Calculated properties

Cu8TiSi3S12 (space group P1) / B3LYP / volume of the conventional unit cell (Z = 1): 457.4 Å³